Calculated properties

crystal  symmetry  case  method  result
P4/nmm BiOF(001) on P4/nmm TmOI(001)  -  -  r²SCAN+rVV10  interface separation energy 0.30 J m-2; minimum interfacial distance 3.68 Å; potential step due to the interface dipole 0.28 eV
MgZn3Se4  I-42m  Mg and Zn on each other's sites, charge: 0  r2SCAN meta-GGA  formation energy of a close antisite pair -0.02 eV
BaZn$_{9}$Al$_{4}$  I4/mcm, No. 140  -  r2SCAN meta-GGA  shortest Zn–Zn distance 2.59 Å; NN Zn–Al separation 2.61 Å; NN Ba–Zn separation 3.57 Å
W3Mo  Cmcm  -  r2SCAN meta-GGA  Im ε$_{inter}$ at ħω = 0.5 eV 29; Im ε$_{inter}$ at ħω = 0.75 eV 31; Im ε$_{inter}$ at ħω = 1 eV 23; Im ε$_{inter}$ at ħω = 1.25 eV 19; Im ε$_{inter}$ at ħω = 1.5 eV 20; Im ε$_{inter}$ at ħω = 2 eV 25